Calculated properties

Calculations on Nb4SnC2Se in P-6m2 with r2SCAN yield a states at the Fermi level of 0.39 per eV per atom.
With r2SCAN, we obtain for Rh5ZrMg4 in P4/mmm a states at the Fermi level of 0.39 per eV per atom.
Calculations on HfCuSiAs in P4/nmm with r2SCAN yield a states at the Fermi level of 0.15 per eV per atom.
With r2SCAN, we obtain for In3AgPd2YLa2 in Amm2 a states at the Fermi level of 0.58 per eV per atom.